Calculated properties

CsCl-type CsBr by DFT (PBEsol) => magnetic moment 0.00 μB/formula unit
Sc23Al40AsO96 (C222) by r2SCAN meta-GGA => total spin moment 0.00 μB/formula unit
In2Te (Immm) by DFT (PBEsol) => total spin moment 0.00 μB per formula unit
CrFeCoSi (F-43m) by WC (remark: doubtful) => magnetic moment 2.53 μB/formula unit
Fe5In (Cmmm) by DFT (PBEsol) (remark: another spin order may be lower) => net magnetic moment 11.65 μB per formula unit
MoMn2P12 (C2/c) by r2SCAN+rVV10 => total spin moment per formula unit 0.00 μB
Cu4MnNiGe2S8 (Amm2) by r2SCAN meta-GGA (remark: another spin order may be lower) => magnetic moment 6.26 μB/formula unit
Ge2SbAsSe2 (P3m1) by r2SCAN meta-GGA => net moment 0.00 μB/formula unit